Computed values

formula  space group  method  ΔE$_{hull}$ [meV per atom]  atomization energy per atom [eV per atom]  density ρ [g/cc]  formation energy with SOC [eV per atom]
MgPt$_{3}$S$_{6}$O$_{24}$  R3, rhombohedral  r2SCAN meta-GGA  16  4.30  4.49  -1.223
AgKTeCl$_{6}$  P312, trigonal  r²SCAN+rVV10  40  2.70  3.03  -1.087